HSE06+D3 run on CsTi3Bi5 in P6/mmm finished: total magnetic moment = 0.31 μB/formula unit
r2SCAN meta-GGA run on Os₃RuZr₄ in No. 139 finished: magnetic moment per formula unit = 0.00 μB
r2SCAN+D4 run on RhGaI₆ in No. 22 finished: magnetic moment = 0.00 μB per formula unit
r2SCAN meta-GGA run on Li2SrSiS4 in I-42m finished: magnetic moment = 0.00 μB/formula unit